Computed values

According to rev-vdW-DF2, TlIrBr6 (R-3) has an atomic volume of 28.3 Å^3/atom.